Within r2SCAN with HSE06's shift, glassy Sn0.45Zn0.23Ge0.21Si0.11O1.77 (remark: a learned potential made the glass) is found to have a refractive index (633 nm) of 1.893.
As4Ba3Pt2 (space group C2/m, No. 12) was studied in r2SCAN+rVV10, where its mean Bader atomic volume of barium equals 26.1 Å³, its mean Bader atomic volume of platinum equals 27.2 Å³ and its mean Bader atomic volume of arsenic equals 25.5 Å³.
an In0.5625Al0.4375As0.3125P0.6875/InxAl1−xAs (x = 0.875) heterostructure, strained to InP (001) was studied in HSE06 + SOC, where its CBM of In0.875Al0.125As relative to In0.5625Al0.4375As0.3125P0.6875 equals -0.725 eV, its VBM of In0.5625Al0.4375As0.3125P0.6875 relative to In0.875Al0.125As equals -0.475 eV, its calculated energy gap of In0.5625Al0.4375As0.3125P0.6875 equals 1.800 eV and its calculated energy gap of In0.875Al0.125As equals 0.600 eV.
Within r2SCAN+rVV10 with HSE06 band edges, B vacancy in K3BAs2 (space group C2/c) is found to have an E_ZPL (electron capture, initial charge 0) of 0.43 eV, an E_rel (e⁻ capture at q = 0) of 0.40 eV, an average phonon energy ⟨ħω⟩ for electron trapping at a defect of charge 0 of 22 meV, a lower limit on the Huang–Rhys factor for electron capture by a center of charge 0 of 18.0 and a classical electron capture barrier for charge state 0 of 0.00 eV.
Within r2SCAN + SOC, CoGa2Rh (space group P4/mmm, No. 123) is found to have an orbital magnetic moment of cobalt with spins along c of 0.037 μ_B, an orbital magnetic moment of rhodium with spins along c of -0.004 μ_B and an orbital moment μL of Rh for b-axis magnetisation of -0.002 μ_B.
C3La2N6 (space group C2/m, No. 12) was studied in r²SCAN, where its Vzz at the La nucleus equals -4.34 ×10²¹ V/m², its EFG asymmetry parameter η at the La site equals 0.96, its La quadrupolar coupling constant CQ (absolute value) equals 21.6 MHz and its highest-frequency La NQR line equals 4.18 MHz.
glassy In0.69Ga0.21Al0.1O1.5 was studied in r2SCAN+rVV10 (remark: a learned potential made the glass), where its optical relative permittivity ε_opt equals 4.13 and its static dielectric constant ε0 equals 15.2.
BiInS2 (space group R-3m) was studied in r2SCAN+rVV10, where its L* equals 81, its CIELAB a* equals -5, its CIELAB b* (+ yellow, − blue) equals 1 and its C*ab equals 5.
Within r²SCAN, Ir3Ru5 (space group Pmm2, No. 25) is found to have a DOS at EF with SOC of 0.80 per eV per atom and an E_coh (SOC) of 6.24 eV per atom.
BaMg2MnSe4 (space group Cmcm, No. 63) was studied in r2SCAN+rVV10, where its elastic tensor component C11 equals 97.3 GPa, its elastic tensor component C12 equals 38.4 GPa, its elastic tensor component C13 equals 35.8 GPa, its elastic tensor component C22 equals 94.7 GPa, its elastic tensor component C23 equals 30.5 GPa and its elastic tensor component C33 equals 75.4 GPa.
GePd4Si (space group Pnma, No. 62) was studied in r²SCAN, where its partial DOS of Pd 4d states at EF per eV and Pd atom equals 0.12, its partial DOS of Ge 4s states at EF per eV and Ge atom equals 0.059, its partial DOS of Ge 4p states at EF per eV and Ge atom equals 0.27 and its partial DOS of Si 3p states at EF per eV and Si atom equals 0.25.
Within r2SCAN+U, Ag3Cd2O6Pu (space group C2/m, No. 12) is found to have an energy above the convex hull of 44 meV/atom and a crystallographic density Dx of 7.73 g cm⁻³.
Ca2SSe2Sn (space group Imm2, No. 44) (+1.5% biaxial strain in the (001) plane) was studied in TPSSh, where its calculated direct gap Eg,dir equals 1.903 eV.
Pb replacing Si in glassy O0.6667Si0.3333 was studied in HSE06 (remark: this method missed its lab check; a learned potential made the glass; HSE06 spreads holes too much in silica), where its 1σ site-to-site variation in the vertical trap level above EV, charge state change +1 to 0 equals 0.30 eV, its 1σ site-to-site variation in the vertical trap level above EV, charge state change 0 to -1 equals 0.25 eV, its 1σ site-to-site variation in the vertical trap level above EV, charge state change -1 to 0 equals 0.15 eV, its 1σ site-to-site variation in the vertical trap level above EV, charge state change -1 to -2 equals 0.22 eV and its 1σ site-to-site variation in the vertical trap level above EV, charge state change -2 to -1 equals 0.41 eV.
O7Si4Te (space group Cm, No. 8) was studied in r2SCAN+rVV10, where its bulk modulus equals 24 GPa.
Mg2N4SiTi (space group Pmn21, No. 31) was studied in r²SCAN, where its spontaneous polarisation equals 120 μC cm⁻², its upper bound on the polarization switching barrier equals 105 meV/atom, its upper bound to the double-well depth of the polar distortion equals 105 meV/atom, its ideal polarisation reversal field (upper limit) equals 23.1 MV/cm and its total-energy difference E(nonpolar reference) − E(polar) equals 105 meV/atom.
BaGe3O10Sc2 (space group P21/m, No. 11) was studied in r²SCAN, where its energy above the convex hull equals 0.0 meV/atom, its cohesive energy Ec equals 5.83 eV per atom and its crystallographic density Dx equals 4.73 g cm⁻³.
AcOTl2 (space group P4/nmm, No. 129) was studied in r2SCAN+rVV10, where its plasma frequency ωp equals 4.96 eV, its Fermi-surface rms average of vF equals 9.07 ×10⁵ m/s, its bulk resistivity × electron mean free path equals 20.4 ×10⁻¹⁶ Ω m², its ωp,min equals 0.64 eV, its maximum plasma energy ħω_p equals 6.06 eV and its ρ × λ (best axis) equals 13.7 ×10⁻¹⁶ Ω m².
Within r²SCAN, Be2Ni3Zn (space group P-3m1, No. 164) is found to have a bulk modulus of 184 GPa.
Within r²SCAN, Al3GaPd4 (space group R-3m, No. 166) is found to have an absorption cross section per unit volume of a small sphere in water from 400 to 700 nm of 34 μm²/μm³ and an absorption cross section per unit volume of a small sphere in water from 700 to 1350 nm of 1.1 μm²/μm³.
Within r²SCAN, GaMg2Rh3 (space group P4/mmm, No. 123) is found to have an elastic tensor component C11 of 252 GPa, an elastic tensor component C12 of 108 GPa, an elastic tensor component C13 of 101 GPa, an elastic tensor component C33 of 226 GPa, an elastic tensor component C44 of 88.8 GPa and an elastic tensor component C66 of 88.6 GPa.
Y(HSO4)3·H2O (space group P-1, No. 2) was studied in r²SCAN, where its electron band mass equals 6.90 m_e.
Within r2SCAN+rVV10, Al2AsBi (space group I-42d, No. 122) is found to have a bulk modulus of 60 GPa.
Within r2SCAN+U, CaCoLa2O6 (space group P21/c, No. 14) is found to have an elastic tensor component C44 of 67.4 GPa, an elastic tensor component C55 of 57.0 GPa, an elastic tensor component C66 of 79.1 GPa, an elastic tensor component C15 of -4.6 GPa, an elastic tensor component C25 of 10.4 GPa and an elastic tensor component C35 of -17.2 GPa.